DFT results

r2SCAN meta-GGA run on Pu2Rh2In (space group #127) finished: volume of the conventional unit cell = 213.6 Å³, number of formula units Z = 2, volume per atom = 21.36 Å³
GGA-PBEsol run on V4Cu2CN (space group #164) finished: volume of the conventional unit cell (Z = 1) = 88.21 Å³
GGA-PBEsol run on In2Al2PSb3 (space group #115) finished: volume of the conventional unit cell = 235.4 Å³, number of atoms in the cell = 8
GGA-PBE run on KBiMn2O6 (space group #46) finished: volume of the conventional unit cell = 506.4 Å³, number of formula units Z = 4, volume per atom = 12.66 Å³
PBE+U run on Li5FeGe2O8 (space group #5) finished: volume of the conventional unit cell (Z = 2) = 369.9 Å³
PET-OMAD-S (machine-learned potential) run on InB3N3As (space group P3m1) finished: volume of the conventional unit cell = 99.10 Å³, number of atoms in the cell = 8
PBEsol+U run on ZrWO5 (space group I4mm) finished: volume of the conventional unit cell = 271.8 Å³, number of atoms in the cell = 14
r2SCAN meta-GGA run on NbPd2 (space group #139) finished: volume of the conventional unit cell (Z = 2) = 95.40 Å³